* Mn2AlB2 (space group P4/mbm): DFT-r2SCAN mean Bader charge on manganese atoms 0.07 e, mean Bader charge on aluminum atoms 2.21 e, mean Bader charge on boron atoms -1.18 e
* La₈Ru₂Zn (space group C2/m): DFT-r2SCAN mean Bader charge on lanthanum atoms 0.52 e, mean Bader charge on ruthenium atoms -1.73 e, mean Bader charge on zinc atoms -0.70 e
* Fe(OH)Br (space group C2/m): r2SCAN+U+rVV10 mean Bader charge on iron atoms 1.40 e, mean Bader charge on oxygen atoms -1.31 e, mean Bader charge on hydrogen atoms 0.59 e, mean Bader charge on bromine atoms -0.68 e
* Co₅Mn₃O₁₆ (space group Cm): r2SCAN+U mean Bader charge on cobalt atoms 1.68 e, mean Bader charge on manganese atoms 2.00 e, mean Bader charge on oxygen atoms -0.90 e
* PbCu₂(TeO₃)₂Cl₂ (space group P2₁): r2SCAN+U mean Bader charge on lead atoms 1.49 e, mean Bader charge on copper atoms 1.20 e, mean Bader charge on tellurium atoms 2.34 e, mean Bader charge on chlorine atoms -0.69 e, mean Bader charge on oxygen atoms -1.20 e
* Ti2NiRh2CuAl2 (space group P-4m2): DFT-r2SCAN mean Bader charge on titanium atoms 1.46 e, mean Bader charge on nickel atoms -0.91 e, mean Bader charge on rhodium atoms -2.25 e, mean Bader charge on copper atoms -0.80 e, mean Bader charge on aluminum atoms 1.64 e
* (H₃O)Ag(HSO₄)₂ (space group P2₁/c): r2SCAN+rVV10 mean Bader charge on silver atoms 0.81 e, mean Bader charge on hydrogen atoms 0.68 e, mean Bader charge on sulfur atoms 4.04 e, mean Bader charge on oxygen atoms -1.37 e
* CsLiHgF₄ (space group P2₁/m): DFT-r2SCAN mean Bader charge on cesium atoms 0.92 e, mean Bader charge on lithium atoms 0.90 e, mean Bader charge on mercury atoms 1.30 e, mean Bader charge on fluorine atoms -0.78 e
* YTi₂Ni₉ (space group P4/mmm): DFT-r2SCAN mean Bader charge on yttrium atoms 1.48 e, mean Bader charge on titanium atoms 1.45 e, mean Bader charge on nickel atoms -0.49 e
* InHfIrO₆ (space group P4₂nm): DFT-r2SCAN mean Bader charge on indium atoms 2.01 e, mean Bader charge on hafnium atoms 2.74 e, mean Bader charge on iridium atoms 2.13 e, mean Bader charge on oxygen atoms -1.15 e
* Ti₂Zn₅Si (space group Pbam): DFT-r2SCAN mean Bader charge on titanium atoms 1.25 e, mean Bader charge on zinc atoms -0.30 e, mean Bader charge on silicon atoms -0.99 e
* RbPuSbO6 (space group Imma): DFT-r2SCAN mean Bader charge on rubidium atoms 0.92 e, mean Bader charge on plutonium atoms 2.73 e, mean Bader charge on antimony atoms 3.11 e, mean Bader charge on oxygen atoms -1.13 e
* RhIr (space group P4/mmm): DFT-r2SCAN mean Bader charge on rhodium atoms 0.11 e, mean Bader charge on iridium atoms -0.11 e
* Hf₂Zr₃NbN₆ (space group C2/m): DFT-r2SCAN mean Bader charge on hafnium atoms 2.16 e, mean Bader charge on zirconium atoms 1.97 e, mean Bader charge on niobium atoms 1.52 e, mean Bader charge on nitrogen atoms -1.96 e
* ThNAt (space group P4/nmm): r2SCAN+rVV10 mean Bader charge on thorium atoms 2.38 e, mean Bader charge on nitrogen atoms -1.73 e, mean Bader charge on astatine atoms -0.65 e
* BaIn₄Te₇ (space group Pmn2₁): r2SCAN+rVV10 mean Bader charge on barium atoms 1.51 e, mean Bader charge on indium atoms 0.80 e, mean Bader charge on tellurium atoms -0.67 e
* C₁₀H₁₅N₅O₆PbS₂ (space group P1̄): r2SCAN+rVV10 mean Bader charge on lead atoms 1.36 e, mean Bader charge on carbon atoms 0.67 e, mean Bader charge on oxygen atoms -1.28 e, mean Bader charge on nitrogen atoms -1.28 e, mean Bader charge on hydrogen atoms 0.37 e, mean Bader charge on sulfur atoms 0.27 e
* GaAsS₄ (space group P2₁/c): r2SCAN+rVV10 mean Bader charge on gallium atoms 1.31 e, mean Bader charge on arsenic atoms 1.17 e, mean Bader charge on sulfur atoms -0.62 e
* Sr8AsP5 (space group I-4): r2SCAN+rVV10 mean Bader charge on strontium atoms 1.39 e, mean Bader charge on arsenic atoms -1.78 e, mean Bader charge on phosphorus atoms -1.86 e
* ScPd₂Zn (space group Fm3̄m): DFT-r2SCAN mean Bader charge on scandium atoms 1.65 e, mean Bader charge on palladium atoms -0.93 e, mean Bader charge on zinc atoms 0.21 e
* NbMn₄Ru (space group F4̄3m): DFT-r2SCAN mean Bader charge on niobium atoms 1.03 e, mean Bader charge on manganese atoms -0.05 e, mean Bader charge on ruthenium atoms -0.82 e
* Sc₅MgAl₃ (space group P6₃/mcm): DFT-r2SCAN mean Bader charge on scandium atoms 1.24 e, mean Bader charge on aluminum atoms -2.45 e
* Y₄Pd₃ (space group R3̄m): DFT-r2SCAN mean Bader charge on yttrium atoms 1.55 e, mean Bader charge on palladium atoms -2.07 e
* BiTaO₄ (space group C2/c): DFT-r2SCAN mean Bader charge on bismuth atoms 2.07 e, mean Bader charge on tantalum atoms 2.98 e, mean Bader charge on oxygen atoms -1.26 e
* Eu(NH₃)₂Cl₂ (space group C2/m): r2SCAN+rVV10 mean Bader charge on europium atoms 1.60 e, mean Bader charge on nitrogen atoms -1.22 e, mean Bader charge on hydrogen atoms 0.41 e, mean Bader charge on chlorine atoms -0.80 e
* Cr₂Rh₃Ir₄ (space group C2/m): DFT-r2SCAN mean Bader charge on chromium atoms 1.07 e, mean Bader charge on rhodium atoms -0.14 e, mean Bader charge on iridium atoms -0.44 e
* La₃RuIn (space group P2₁/m): DFT-r2SCAN mean Bader charge on lanthanum atoms 0.99 e, mean Bader charge on ruthenium atoms -1.51 e, mean Bader charge on indium atoms -1.47 e
* TlPuGeS₃ (space group P2₁/m): r2SCAN+rVV10 mean Bader charge on thallium atoms 0.63 e, mean Bader charge on plutonium atoms 1.79 e, mean Bader charge on germanium atoms 0.75 e, mean Bader charge on sulfur atoms -1.06 e
* Co5PtS8 (space group F-43m): DFT-r2SCAN mean Bader charge on cobalt atoms 0.78 e, mean Bader charge on platinum atoms 0.19 e, mean Bader charge on sulfur atoms -0.51 e
* Ba₃Pt₂In₉ (space group Immm): DFT-r2SCAN mean Bader charge on barium atoms 1.21 e, mean Bader charge on platinum atoms -1.24 e, mean Bader charge on indium atoms -0.13 e
* Zr₂MnIr₃Si₄ (space group P4̄m2): DFT-r2SCAN mean Bader charge on zirconium atoms 1.75 e, mean Bader charge on manganese atoms 0.49 e, mean Bader charge on iridium atoms -2.50 e, mean Bader charge on silicon atoms 0.88 e
* Ca₆Au₅P (space group Cmmm): DFT-r2SCAN mean Bader charge on calcium atoms 1.40 e, mean Bader charge on gold atoms -1.32 e, mean Bader charge on phosphorus atoms -1.79 e